{"formula": "Nd2SnS5", "sg": "Pbam", "case": "at 300 K", "xc": "r2SCAN", "phonon thermal conductivity [W m-1 K-1]": 2.8, "monoisotopic lattice thermal conductivity [W m-1 K-1]": 2.8, "lattice thermal conductivity at a grain size of 100 nm [W m-1 K-1]": 2.2, "thermal diffusivity of the lattice [mm²/s]": 1.6, "isochoric heat capacity per unit volume [MJ/(m³ K)]": 1.73, "heat-capacity-weighted anharmonic linewidth-to-frequency ratio in percent": 2.2}
{"formula": "ordered Ge0.6875Si0.3125", "sg": "P3m1", "xc": "PBEsol", "frequency of the lowest Γ-point optical mode (negative values denote imaginary frequencies) [cm^-1]": 33.61, "lattice thermal conductivity (κxx + κyy + κzz)/3 at room temperature [W m-1 K-1]": 29.63, "lattice thermal conductivity perpendicular to the c axis at room temperature [W m-1 K-1]": 35.32, "lattice thermal conductivity parallel to c (300 K) [W m-1 K-1]": 18.25, "isotropic average of the lattice thermal conductivity tensor at room temperature in the absence of isotopic disorder [W m-1 K-1]": 32.49}
{"formula": "Rb2SnBr4", "sg": "Cmmm", "xc": "r2SCAN+rVV10", "Rb 4p electron count per atom (filled states)": 6.0, "centre of gravity of the occupied Rb 4p states with respect to the top of the valence band [eV]": -9.97, "Sn 5s electron count per atom (filled states)": 2.0, "centre of gravity of the occupied Sn 5s states with respect to the top of the valence band [eV]": -4.79, "Sn 5p electron count per atom (filled states)": 1.4, "Br 4p electron count per atom (filled states)": 5.6}
{"formula": "ScAuGe", "sg": "P63mc", "xc": "HSE06+SOC", "conductivity-to-relaxation-time ratio (undoped, a direction, 300 K) [×10¹⁸ per Ω m s]": 35, "conductivity-to-relaxation-time ratio (undoped, a direction, 600 K) [×10¹⁸ per Ω m s]": 40, "conductivity-to-relaxation-time ratio (undoped, a direction, 900 K) [×10¹⁸ per Ω m s]": 47, "c-axis electrical conductivity per relaxation time σ/τ of the undoped material at room temperature [×10¹⁸ per Ω m s]": 14, "c-axis electrical conductivity per relaxation time σ/τ of the undoped material at 600 K [×10¹⁸ per Ω m s]": 16, "c-axis electrical conductivity per relaxation time σ/τ of the undoped material at 900 K [×10¹⁸ per Ω m s]": 20}
{"formula": "ordered ZnTe0.25Se0.75", "sg": "P-43m", "case": "terbium incorporated on the zinc sublattice (Tb_Zn)", "xc": "HSE06", "remark": "4f levels left out", "(0/+1) donor level above the valence band [eV]": 2.11, "(0/+1) donor level below the conduction band [eV]": 0.02}
{"formula": "LaNb(PO4)2(SO4)", "sg": "Cc", "xc": "r2SCAN", "La 5d electron count per atom (filled states)": 1.1, "centre of gravity of the occupied La 5d states with respect to the top of the valence band [eV]": -3.74, "La 4f electron count per atom (filled states)": 0.2, "centre of gravity of the occupied La 4f states with respect to the top of the valence band [eV]": -2.38, "Nb 4d electron count per atom (filled states)": 2.5, "centre of gravity of the occupied Nb 4d states with respect to the top of the valence band [eV]": -4.91}
{"formula": "ZnCo4O8", "sg": "C2/m", "case": "at 300 K", "xc": "r2SCAN+U", "wavenumber below which modes carry 50% of the heat in a polycrystal with 100 nm grains [cm^-1]": 184, "wavenumber below which modes carry 90% of the heat in a polycrystal with 100 nm grains [cm^-1]": 371}
{"formula": "LaZr2F11", "sg": "Ibam", "xc": "r2SCAN", "CBM effective mass [m_e]": 3.30}
{"formula": "Fe2Co3Pt", "sg": "P-1", "xc": "r2SCAN", "Fe spin moment magnitude (with SOC) [μ_B]": 3.02, "Co spin moment magnitude (with SOC) [μ_B]": 1.99, "Pt spin moment magnitude (with SOC) [μ_B]": 0.36, "total spin magnetic moment with spin-orbit coupling [μB per formula unit]": 11.74}
{"formula": "InAsS4", "sg": "I-4", "xc": "r2SCAN and r2SCAN+rVV10", "remark": "signs depend on the cell's orientation", "r41 (ionic) [pm/V]": 2.59, "r63 (ionic) [pm/V]": 1.09, "r51 (ionic) [pm/V]": 1.47, "r13 (ionic) [pm/V]": 0.64}
{"formula": "CuAu2Te4", "sg": "C2/m", "xc": "r2SCAN", "volume per atom [Å³ per atom]": 24.4}
{"formula": "Ba2CaTe3", "sg": "P-3m1", "case": "barium vacancy (V_Ba)", "xc": "r2SCAN+rVV10 with HSE06 band edges", "unpaired electron count at charge -1": 1, "unpaired electron count at charge -2": 0.00}
{"formula": "C12H16CdN2O8", "sg": "C2/m", "xc": "HSE06", "theoretical smallest valence-to-conduction band separation at the same k-point [eV]": 4.92, "theoretical electronic band gap Eg with SOC included [eV]": 4.87}
{"formula": "ordered Mg0.75Cd0.25Te", "sg": "P-43m", "case": "lithium interstitial (Li_i)", "xc": "r2SCAN+rVV10, against HSE06's band edges", "donor level below the CBM [eV]": 0.19, "acceptor level above the VBM [eV]": 2.56, "energy separation between the deepest defect level and the nearest band edge [eV]": 0.19}
{"formula": "quadruple perovskite CaMn3V4O12", "xc": "r2SCAN", "net magnetization [T]": 1.10, "spin polarization ratio at the Fermi level [%]": 100}
{"formula": "LaAgO2", "sg": "R-3m", "xc": "r2SCAN", "energy above the ground-state hull [meV/atom]": 23, "E_coh per atom [eV/atom]": 5.49, "mass per unit volume [g cm⁻³]": 5.95}
{"formula": "Ca3Au2Bi2", "sg": "Immm", "xc": "r2SCAN+rVV10", "mass per unit volume [g cm⁻³]": 7.87, "energy above the convex hull of competing phases [meV/atom]": 97, "E_coh per atom [eV/atom]": 3.56, "DOS at the Fermi level [per eV per atom]": 0.39}
{"formula": "Sc2IrPd3Sn4", "sg": "P-4m2", "xc": "r2SCAN", "heat of formation [eV/atom]": -0.49}
{"formula": "Ba3ZnO4", "sg": "Pnma", "xc": "a search for surface states (r2SCAN)", "remark": "may differ on a face or cut of like energy", "theoretical energy range of the band gap covered by surface states [eV]": 1.44, "theoretical extent of occupied surface states into the band gap [eV]": 0.06, "theoretical band gap narrowing due to unoccupied surface states [eV]": 1.38}
{"formula": "Y2Zr2O5Se2", "sg": "I4/mmm", "xc": "r2SCAN", "bulk modulus B [GPa]": 122}
{"formula": "CuNiMn4Se8", "sg": "F-43m", "xc": "r2SCAN", "Vzz at the Cu nucleus [×10²¹ V/m²]": 0.00, "Vzz at the Ni nucleus [×10²¹ V/m²]": 0.00, "Vzz at the Mn nucleus [×10²¹ V/m²]": -0.02}
{"formula": "Cr2Th3N6", "sg": "I4/mmm", "xc": "r2SCAN", "volume per atom [Å³ per atom]": 13.2}
{"formula": "ilmenite-type zinc metatitanate", "sg": "R-3", "case": "aluminum incorporated on the titanium sublattice (Al_Ti)", "xc": "r2SCAN with HSE06 band edges", "(0/+1) donor level above the valence band [eV]": 0.78, "(0/+1) donor level below the conduction band [eV]": 3.99, "(-1/0) acceptor level above the valence band [eV]": 0.84, "(-1/0) acceptor level below the conduction band [eV]": 3.93}
{"formula": "NaMn(CN)3", "sg": "R-3", "case": "(01-12) surface, ending in Na (out of NaC) over N, C (out of NaC) and N", "xc": "r2SCAN", "γ_surf [J m⁻²]": 0.35}